Formula, Space group, Method, Result
Sc5Ir4In, P4/mmm, r²SCAN, elastic constant C11 261 GPa; elastic constant C12 67.4 GPa; elastic constant C13 84.9 GPa; elastic constant C33 184 GPa; elastic constant C44 71.1 GPa; elastic constant C66 67.5 GPa
Fe14O15, P-1, r2SCAN+U, elastic constant C44 61.9 GPa; elastic constant C55 60.4 GPa; elastic constant C66 65.3 GPa; elastic constant C14 6.0 GPa; elastic constant C15 -6.2 GPa; elastic constant C16 -12.1 GPa
ZnBeTe2, R3m, r2SCAN+rVV10, elastic constant C11 102 GPa; elastic constant C12 34.0 GPa; elastic constant C13 29.2 GPa; elastic constant C33 116 GPa; elastic constant C44 28.4 GPa; elastic constant C14 -8.8 GPa
HfMn4B2, Cmmm, r²SCAN, elastic constant C11 258 GPa; elastic constant C12 101 GPa; elastic constant C13 119 GPa; elastic constant C22 370 GPa; elastic constant C23 37.9 GPa; elastic constant C33 267 GPa
Ag3RhF6, P21/c, r²SCAN, elastic constant C46 -3.8 GPa
Nb3Mo5, Imm2, r²SCAN, elastic constant C44 141 GPa; elastic constant C55 79.3 GPa; elastic constant C66 75.8 GPa
C22H20Ag2F6N4O6S2, P-1, r2SCAN+rVV10, elastic constant C44 9.2 GPa; elastic constant C55 7.0 GPa; elastic constant C66 9.8 GPa; elastic constant C14 0.7 GPa; elastic constant C15 -0.2 GPa; elastic constant C16 -1.8 GPa
Ca2MgSbAs, Cmc21, r2SCAN+rVV10, elastic constant C11 100 GPa; elastic constant C12 29.9 GPa; elastic constant C13 31.6 GPa; elastic constant C22 75.4 GPa; elastic constant C23 23.4 GPa; elastic constant C33 64.8 GPa
C2H8Li2N8O8, C2/c, r2SCAN+rVV10, elastic constant C11 82.9 GPa; elastic constant C12 32.8 GPa; elastic constant C13 28.6 GPa; elastic constant C22 91.7 GPa; elastic constant C23 14.2 GPa; elastic constant C33 41.3 GPa
In2F3, P-1, r²SCAN, elastic constant C44 12.2 GPa; elastic constant C55 12.3 GPa; elastic constant C66 15.6 GPa; elastic constant C14 1.5 GPa; elastic constant C15 0.3 GPa; elastic constant C16 10.0 GPa
Sr2Al2Si3, C2/m, r²SCAN, elastic constant C46 -4.9 GPa
lisiguangite (BiCuPtS3), -, r²SCAN, elastic constant C44 19.9 GPa; elastic constant C55 39.7 GPa; elastic constant C66 41.8 GPa